DFT results

potassium thallium fluoride (KTlF<sub>2</sub>) in P2<sub>1</sub>/m, No. 11; r²SCAN shifted to the HSE06 gap; n(0): 1.77; high-frequency dielectric constant ε<sub>∞</sub>: 3.14; refractive index at a wavelength of 589 nm: 1.82; long-wavelength Δn: 0.035; birefringence at 589 nm: 0.049; V-number: 21
lead tin telluride (PbSnTe<sub>2</sub>) in P4/mmm, No. 123; GW (G0W0@HSE06); Z(VBM): 0.76; QP weight at the CBM: 0.77
CdC<sub>2</sub>O<sub>4</sub>·3H<sub>2</sub>O in P-1, No. 2, electrons; HSE06 + spin-orbit coupling (remark: The electrons are so heavy that they may hop rather than move in bands, which the calculation assumes); thermoelectric power at 900 K and a carrier density of 1e+18 cm⁻³: -802 μV/K; thermoelectric power at 900 K and a carrier density of 1e+19 cm⁻³: -604 μV/K; thermoelectric power at 900 K and a carrier density of 1e+20 cm⁻³: -405 μV/K; thermoelectric power at 900 K and a carrier density of 1e+21 cm⁻³: -203 μV/K
intermetallic Ti<sub>6</sub>Rh<sub>7</sub>Al<sub>16</sub> in Fm-3m, No. 225; DFT-PBEsol; ρ<sub>calc</sub>: 5.51 g/cm3; DOS at E<sub>F</sub>: 0.59 per eV per atom
Ga<sub>2</sub>TeSe<sub>2</sub> in I4<sub>1</sub>md, No. 109; r²SCAN + spin-orbit coupling; Seebeck coefficient S of the undoped material at 900 K: -689 μV/K
LuSeI in Pmmn, No. 59; r²SCAN+rVV10; energy above the hull (EAH): 0.0 meV/atom; atomization energy per atom: 4.77 eV/atom; ρ<sub>calc</sub>: 6.33 g/cm3; E<sub>form</sub> (SOC): -1.842 eV/atom
In(101)/N-terminated δ-MoN-structured MoN(11−20) interface; r²SCAN+rVV10; ideal work of separation (W<sub>sep</sub>): 0.90 J/m2; min(W<sub>sep</sub>, 2γ_metal): 0.90 J/m2; wetting angle θ: 41 °; interface spacing: 1.59 angstrom
K<sub>2</sub>AgCl<sub>3</sub>F in Immm, No. 71; r²SCAN+rVV10; EFG tensor eigenvalue V<sub>zz</sub> for K: -0.23 ×10²¹ V/m²; K-site field-gradient asymmetry parameter: 0.62; absolute value of eQV_zz/h at the potassium nucleus: 0.338 MHz; highest zero-field quadrupole resonance frequency of the K nuclei: 0.179 MHz; EFG tensor eigenvalue V<sub>zz</sub> for Ag: 6.98 ×10²¹ V/m²; Ag-site field-gradient asymmetry parameter: 0.66
barium yttrium copper selenide (BaYCuSe<sub>3</sub>) in Cmcm, No. 63; DFT-HSE06; atomic volume: 26.0 Å³ per atom
intermetallic Ti<sub>3</sub>In<sub>2</sub>Al in P4/mmm, No. 123; DFT-r2SCAN; ε′(633 nm): 2.2; dielectric loss factor ε″ at 633 nm wavelength: 18
RbGeIBr<sub>2</sub> in P2<sub>1</sub>/m, No. 11; r²SCAN + spin-orbit coupling; magnitude of the valence-band spin splitting: 0.00 meV; linear spin-splitting coefficient for holes: 0.00 eV Å; spin splitting of the conduction band: 0.00 meV; spin-splitting coefficient α for conduction electrons: 0.00 eV Å
Be<sub>5</sub>Te<sub>3</sub>Se<sub>2</sub> in I-4m2, No. 119, at 300 kelvin; DFT-r2SCAN; upper cut-off frequency enclosing 50% of the integrated spectral thermal conductivity κ(ω) for 100 nm grains: 95 cm^-1; upper cut-off frequency enclosing 90% of the integrated spectral thermal conductivity κ(ω) for 100 nm grains: 148 cm^-1
LaMgCdGe2 in I-4m2; DFT-r2SCAN; mean net atomic charge of La from Bader analysis: 1.47 e; mean net atomic charge of Mg from Bader analysis: 1.53 e; mean net atomic charge of Cd from Bader analysis: -0.33 e; mean net atomic charge of Ge from Bader analysis: -1.34 e
K2CdSnS4 in C2, (100) surface, 7.1 Å film; HISS; calculated E<sub>g</sub>: 3.39 eV [measured: bulk K2CdSnS4 (monoclinic): band gap 2.2 eV]
hafnium tin boride (Hf<sub>2</sub>SnB) in R-3m, No. 166; DFT-r2SCAN; ε′(633 nm): 5.2; dielectric loss factor ε″ at 633 nm wavelength: 22
praseodymium nickel boride (PrNiB<sub>4</sub>) in I4/mmm, No. 139; DFT-r2SCAN (remark: 4f levels left out); calculated E<sub>g</sub>: 0.00 eV
GeSi15 in P1; r²SCAN shifted to the HSE06 gap; calculated onset–gap separation (E<sub>onset</sub> − E<sub>gap</sub>): 1.84 eV; direct-transition absorption onset at α = 10 × 10⁴ cm⁻¹: 3.18 eV; direct-transition absorption coefficient α(589 nm): 0.061 per μm; ideal PCE at 0.5 μm absorber thickness (direct transitions only): 3.1 %
intermetallic NiRh<sub>3</sub>Zn<sub>4</sub> in P4/mmm, No. 123; DFT-r2SCAN; ε″ (interband, 3 eV): 10; ε″ (interband, 5 eV): 6.1
NaLiOsBr6 in P-31c; r²SCAN+rVV10; largest sphere-integrated spin magnetisation: 1.23 Bohr magnetons
MnSc<sub>2</sub>Se<sub>2</sub>S<sub>2</sub> in Cm, No. 8; r²SCAN and PBEsol+U; C46: -0.4 GPa
gamma-Ni<sub>31</sub>Si<sub>12</sub>; DFT-r2SCAN; mean net atomic charge of Ni from Bader analysis: -0.20 e; mean net atomic charge of Si from Bader analysis: 0.51 e
intermetallic CaRh<sub>2</sub>Ga in P6<sub>3</sub>/mmc, No. 194; DFT-r2SCAN; ε″ (interband, 0.5 eV): 71; ε″ (interband, 0.75 eV): 52; ε″ (interband, 1 eV): 46; ε″ (interband, 1.25 eV): 34; ε″ (interband, 1.5 eV): 31; ε″ (interband, 2 eV): 18
C2/m Ga<sub>4</sub>GeO<sub>8</sub>(20-1) deposited on P6<sub>3</sub>/mmc BaAgP(0001); r²SCAN+rVV10 with HSE06 band edges; valence-band offset (Ga<sub>4</sub>GeO<sub>8</sub> minus BaAgP): -4.95 eV; conduction-band offset (Ga<sub>4</sub>GeO<sub>8</sub> minus BaAgP): -1.44 eV
Li5ReO6 in C2/m, S on O's site, site 4i at 0.27 0 0.73; r²SCAN with HSE06 band edges (remark: further charges may be stable); (+4/+2) charge transition level above the VBM: 2.14 eV; (+4/+2) charge transition level below the CBM: 1.46 eV; (+2/0) charge transition level above the VBM: 2.33 eV; (+2/0) charge transition level below the CBM: 1.27 eV